Simulation summary

With r2SCAN+rVV10 with HSE06 band edges, we obtain for the cubic CaF2(111)/cubic AlP(111)B heterointerface, lattice match 3 a valence offset (film less substrate) of -4.52 eV and a conduction offset (film less substrate) of 2.71 eV.
With r2SCAN+D3(BJ), we obtain for NbSO (space group Pm, No. 6) (remark: doubtful: the cell and its end members may not have kept one structure) an energy of mixing from NbO2 and NbS2 in the R3m structure of 10.09 meV/atom.